DFT results

ordered Mg0.125Zn0.875O in Cm by r²SCAN => shortest O nearest-neighbour distance 1.959 Å, largest O–ligand distance in the first coordination shell 1.989 Å